compound  symmetry  functional  remark  result
hexagonal Ga3Ge2O10Pr3S3  P-62c, No. 190  AM05  -  unit cell volume 649.7 Å³; number of atoms in the cell 42; volume per atom 15.47 Å³
orthorhombic ordered Hf0.25Ti0.75Si  Pmm2, No. 25  PET-OMAD-S (machine-learned potential)  -  cell volume V 120.5 Å³; number of atoms in the cell 8; volume per atom 15.06 Å³
hexagonal Al3Cu2Hf3Pd  P-62m, No. 189  r²SCAN  -  volume of the conventional unit cell 148.2 Å³; number of atoms in the cell 9
V2TaTiC4  P2/c  PET-OMAD-S (machine-learned potential)  -  unit cell volume 153.3 Å³; number of atoms in the cell 16
tetragonal BiHMnSr  P4/nmm, No. 129  HSE  -  unit-cell volume 185.0 Å³; number of formula units Z 2
monoclinic BaMoO4  P21/m, No. 11  PBE0  -  volume of the unit cell 212.2 Å³; number of atoms in the cell 12
LaPdInGa  Cmmm  GGA-PBEsol  -  conventional cell volume 360.6 Å³; number of atoms in the cell 16
SrCaF4  P4/mmm  GGA-PBE  -  conventional cell volume 91.97 Å³; number of atoms in the cell 6
orthorhombic RbSSeTi  Pmm2, No. 25  SevenNet-0 (machine-learned potential)  -  conventional cell volume 127.5 Å³; number of formula units Z 1; volume per atom 31.88 Å³
trigonal C3Ta2Ti  P-3m1, No. 164  GGA-PBE  -  conventional cell volume (Z = 1) 65.45 Å³; volume per atom 10.91 Å³
SrCr2P2  Cccm  GGA-PBE  -  unit-cell volume (Z = 8) 728.4 Å³
monoclinic CN3Ta2W2  Pm, No. 6  GGA-PBEsol  -  unit-cell volume 83.25 Å³; number of atoms in the cell 8
CsKLi2Sn2S4  Cm  r²SCAN  -  volume of the unit cell 561.6 Å³; number of formula units Z 2
rhombohedral FeO3Sm  R3c, No. 161  r²SCAN  -  unit cell volume (hexagonal axes, 30 atoms) 349.5 Å³
Os6AlSi  P4/mmm  r²SCAN  -  unit cell volume (8 atoms) 111.4 Å³
tetragonal Mo3Nb2Ta  P4/mmm, No. 123  r²SCAN+SOC  -  unit cell volume (6 atoms) 99.96 Å³
monoclinic BC3FeMn3  Pm, No. 6  MACE-MPA-0 (machine-learned potential)  -  unit cell volume (8 atoms) 63.73 Å³
monoclinic MgPbSn2Te4  P2/m, No. 10  GGA-PBEsol  -  unit cell volume 244.2 Å³; number of formula units Z 1; volume per atom 30.52 Å³
orthorhombic Ba3MgO4  Cmmm, No. 65  r²SCAN+D3(BJ)  -  conventional cell volume 295.4 Å³; number of atoms in the cell 16
rhombohedral CsKLiSb  R3m, No. 160  SCAN+rVV10  -  volume of the unit cell (hexagonal axes, Z = 3) 482.1 Å³
orthorhombic CGe2Si  Pmn21, No. 31  GFN1-xTB (tight binding)  -  conventional cell volume 140.5 Å³; number of atoms in the cell 8
trigonal GaIn3S2Se2  P3m1, No. 156  PET-OMat-S+D3(BJ) (machine-learned potential)  -  conventional cell volume 213.2 Å³; number of formula units Z 1; volume per atom 26.65 Å³
monoclinic GaSbTe3  Cc, No. 9  PET-OMAD-S (machine-learned potential)  -  unit cell volume 646.4 Å³; number of atoms in the cell 20
cubic Cr7O12Sr  Im-3, No. 204  PBE+U  -  cell volume (Z = 2) 422.8 Å³; volume per atom 10.57 Å³
tetragonal Hg2STe  I-42d, No. 122  HSE  -  unit cell volume 485.3 Å³; number of formula units Z 4; volume per atom 30.33 Å³
rhombohedral FeNi2O6Ta  R3, No. 146  r²SCAN+rVV10  -  unit cell volume (hexagonal axes, 30 atoms) 307.8 Å³
monoclinic BiSbSe2Te2  Cm, No. 8  PET-OMAD-S (machine-learned potential)  doubtful: it relaxed to a cell whose proportions differ from the given one's by over 8%  unit-cell volume (Z = 2) 346.3 Å³
orthorhombic Ni3RuSi2  Pmc21, No. 26  r²SCAN  -  volume of the unit cell 137.3 Å³; number of atoms in the cell 12
tetragonal AuGa2In  P4/mmm, No. 123  GGA-PBEsol  -  unit cell volume 77.34 Å³; number of formula units Z 1
monoclinic Ca2Cu2Sn  C2/c, No. 15  r²SCAN  -  unit cell volume 437.4 Å³; number of atoms in the cell 20; volume per atom 21.87 Å³
tetragonal AlCu5Hg2  I4/mmm, No. 139  MACE-MPA-0 (machine-learned potential)  -  unit cell volume (16 atoms) 234.5 Å³; volume per atom 14.66 Å³
Ca4IrN3  P21/m  r²SCAN+rVV10  -  unit cell volume 284.0 Å³; number of formula units Z 2; volume per atom 17.75 Å³